Simulation summary

When Sb₀.₂₆Se₀.₃₇S₀.₃₇ glass is calculated with r2SCAN+rVV10 (remark: a learned potential made the glass), the harmonic heat capacity (500 K) is 0.334 J/(g K) and the harmonic heat capacity (600 K) is 0.337 J/(g K). When In₀.₅₃Ga₀.₂₈Sn₀.₁₂Hf₀.₀₇O₁.₅₉₅ glass is calculated with r2SCAN+rVV10 (remark: a learned potential made the glass), the harmonic heat capacity (500 K) is 0.439 J/(g K) and the harmonic heat capacity (600 K) is 0.453 J/(g K). We ran r2SCAN+rVV10 on amorphous Sb27Ge5S50Se18 (remark: a learned potential made the glass) and found that its harmonic heat capacity (500 K) is 0.363 J/(g K) and its harmonic heat capacity (600 K) is 0.366 J/(g K). We ran r2SCAN+rVV10 on Si₀.₆₁Al₀.₂₇B₀.₁₂O₁.₈₀₅ glass (remark: a learned potential made the glass) and found that its harmonic heat capacity (500 K) is 1.00 J/(g K) and its harmonic heat capacity (600 K) is 1.07 J/(g K). When amorphous C70H30 at 2.146 g/cm³ is calculated with r2SCAN+rVV10 (remark: a learned potential made the glass), the harmonic heat capacity (500 K) is 1.50 J/(g K) and the harmonic heat capacity (600 K) is 1.73 J/(g K). When silicon barium aluminum boron oxynitride glass (Ba/(Si+Ba+Al+B) = 0.06, Al/(Si+Ba+Al+B) = 0.05, B/(Si+Ba+Al+B) = 0.05, N/(N+O) = 0.41) is calculated with r2SCAN+rVV10 (remark: a learned potential made the glass), the harmonic heat capacity (100 K) is 0.210 J/(g K), the harmonic heat capacity (150 K) is 0.346 J/(g K), the harmonic heat capacity (200 K) is 0.465 J/(g K), the harmonic heat capacity (250 K) is 0.567 J/(g K), the harmonic heat capacity (300 K) is 0.653 J/(g K) and the harmonic heat capacity (400 K) is 0.783 J/(g K). We ran DFT-r2SCAN on non-crystalline Ni₀.₅₇Ta₀.₄₃ (remark: a learned potential made the glass) and found that its harmonic heat capacity (500 K) is 0.219 J/(g K) and its harmonic heat capacity (600 K) is 0.221 J/(g K). We ran r2SCAN+rVV10 on B-H-N glass (29 at.% H and 7 at.% N, balance B, mass density 2.025 g cm⁻³) (remark: a learned potential made the glass) and found that its harmonic heat capacity (500 K) is 1.90 J/(g K) and its harmonic heat capacity (600 K) is 2.11 J/(g K). We ran r2SCAN+rVV10 on amorphous Si15Te50S35 (remark: a learned potential made the glass; the alloy has partly unmixed) and found that its harmonic heat capacity (500 K) is 0.302 J/(g K) and its harmonic heat capacity (600 K) is 0.306 J/(g K). When Si–N glass (95 at.% Si and 5 at.% N, mass density 2.297 g cm⁻³) is calculated with r2SCAN+rVV10 (remark: a learned potential made the glass), the harmonic heat capacity (100 K) is 0.290 J/(g K), the harmonic heat capacity (150 K) is 0.459 J/(g K), the harmonic heat capacity (200 K) is 0.583 J/(g K), the harmonic heat capacity (250 K) is 0.668 J/(g K), the harmonic heat capacity (300 K) is 0.726 J/(g K) and the harmonic heat capacity (400 K) is 0.796 J/(g K). When amorphous In46Ga37Sn17 oxide is calculated with r2SCAN+rVV10 (remark: a learned potential made the glass), the harmonic heat capacity (100 K) is 0.174 J/(g K), the harmonic heat capacity (150 K) is 0.255 J/(g K), the harmonic heat capacity (200 K) is 0.318 J/(g K), the harmonic heat capacity (250 K) is 0.364 J/(g K), the harmonic heat capacity (300 K) is 0.399 J/(g K) and the harmonic heat capacity (400 K) is 0.442 J/(g K). When amorphous W62Zr21N17 is calculated with DFT-r2SCAN (remark: a learned potential made the glass; some cells are partly ordered), the harmonic heat capacity (500 K) is 0.176 J/(g K) and the harmonic heat capacity (600 K) is 0.178 J/(g K).